DFT results

- Pb4CdS5 (space group I4): r²SCAN mean electron mass 0.23 m_e
- orthorhombic silver(I) thiocyanate (space group No. 58): r²SCAN mean electron mass 0.78 m_e
- In2GaN3 (space group P-3m1), on the lattice of Sc2GaN3: DFT-LDA mean electron mass 0.25 m_e
- Ba2TaN3 (space group Cmcm): r²SCAN mean electron mass 0.68 m_e
- AlGaCu$_2$O$_4$ (space group No. 164), -0.8% biaxial strain in the (0001) plane: GGA-PBEsol mean electron mass 0.54 m_e
- copper(I) dicyanamide (space group No. 62), -2% biaxial strain in the (001) plane: r²SCAN (remark: doubtful) mean electron mass 0.69 m_e
- Pb$_2$BaO$_3$ (space group No. 15): BEEF-vdW mean electron mass 0.81 m_e
- Al$_2$In$_3$B$_3$P$_8$ (space group No. 16): MS2 (remark: doubtful) mean electron mass 0.30 m_e
- AgAlO2 (space group P63/mmc), +3.6% shear strain between [11-20] and [1-100]: GGA-PBEsol mean electron mass 0.49 m_e
- PuLi$_2$Cs$_2$Te$_4$ (space group No. 12): r2SCAN+rVV10 mean electron mass 6.50 m_e
- MnBO$_3$ (space group No. 148): r2SCAN+U mean electron mass 2.60 m_e
- Fr2(OH)Br (space group P21/m): r2SCAN+rVV10 mean electron mass 0.32 m_e